Simulation summary

SCAN predicts that AuSn (space group R-3m) (remark: doubtful: it includes the strain energy of another functional's geometry) has an energy per atom referenced to the P63/mmc structure of 31.39 meV atom⁻¹.